When orthorhombic CaCuPuS<sub>3</sub> (Cmcm) is calculated with r²SCAN, the valence band effective density of states N<sub>v</sub> at 300 K is 5e+19 cm⁻³, the energy separation to the next valence band of the same spin is 0.11 eV and the energy distance to the opposite-spin VBM is 1.03 eV.

We ran r²SCAN+U on rhombohedral Fr<sub>2</sub>LiCr<sub>3</sub>F<sub>12</sub> (R-3m) and found that its valence band effective density of states N<sub>v</sub> at 300 K is 2.3e+21 cm⁻³, its energy separation to the next valence band of the same spin is 0.00 eV and its energy distance to the opposite-spin VBM is 1.89 eV.

We ran r²SCAN+rVV10 on triclinic CuOs<sub>2</sub>F<sub>12</sub> (P-1) and found that its valence band effective density of states N<sub>v</sub> at 300 K is 1.2e+21 cm⁻³ and its energy separation to the next valence band of the same spin is 0.00 eV.

When rhombohedral Ba<sub>4</sub>NpS<sub>6</sub> (R-3c) is calculated with r²SCAN+rVV10, the valence band effective density of states N<sub>v</sub> at 300 K is 4.5e+19 cm⁻³, the energy separation to the next valence band of the same spin is 0.06 eV and the energy distance to the opposite-spin VBM is 0.73 eV.

When cubic Cs<sub>2</sub>TlRuCl<sub>6</sub> (Fm-3m) is calculated with r²SCAN+rVV10, the valence band effective density of states N<sub>v</sub> at 300 K is 3.1e+20 cm⁻³, the energy separation to the next valence band of the same spin is 0.02 eV and the energy distance to the opposite-spin VBM is 0.37 eV.

We ran r²SCAN+rVV10 on monoclinic RbCuInCl<sub>6</sub> (C2) and found that its valence band effective density of states N<sub>v</sub> at 300 K is 7.1e+20 cm⁻³, its energy separation to the next valence band of the same spin is 0.55 eV and its energy distance to the opposite-spin VBM is 0.10 eV.

When rhombohedral SrCa<sub>2</sub>PuO<sub>6</sub> (R3) is calculated with r²SCAN, the valence band effective density of states N<sub>v</sub> at 300 K is 1.9e+21 cm⁻³, the energy separation to the next valence band of the same spin is 0.75 eV and the energy distance to the opposite-spin VBM is 1.25 eV.

We ran r²SCAN+U on triclinic MgMn<sub>5</sub>Cr(PO<sub>4</sub>)<sub>6</sub> (P1) and found that its valence band effective density of states N<sub>v</sub> at 300 K is 3.8e+20 cm⁻³, its energy separation to the next valence band of the same spin is 0.04 eV and its energy distance to the opposite-spin VBM is 0.07 eV.

We ran r²SCAN on cubic K<sub>2</sub>NaGdF<sub>6</sub> (Fm-3m) and found that its valence band effective density of states N<sub>v</sub> at 300 K is 2.7e+21 cm⁻³, its energy separation to the next valence band of the same spin is 0.00 eV and its energy distance to the opposite-spin VBM is 0.97 eV.

When orthorhombic Cs<sub>2</sub>VO(P<sub>2</sub>O<sub>7</sub>) (Pnma) is calculated with r²SCAN+U, the valence band effective density of states N<sub>v</sub> at 300 K is 4.5e+20 cm⁻³, the energy separation to the next valence band of the same spin is 0.00 eV and the energy distance to the opposite-spin VBM is 1.46 eV.

We ran r²SCAN+rVV10 on triclinic CsYCuBr<sub>6</sub> (P1) and found that its valence band effective density of states N<sub>v</sub> at 300 K is 1.1e+20 cm⁻³, its energy separation to the next valence band of the same spin is 0.14 eV and its energy distance to the opposite-spin VBM is 0.05 eV.

We ran r²SCAN on MgCdCr4Se8 (F-43m) and found that its valence band effective density of states N<sub>v</sub> at 300 K is 2.6e+20 cm⁻³, its energy separation to the next valence band of the same spin is 0.00 eV and its energy distance to the opposite-spin VBM is 0.11 eV.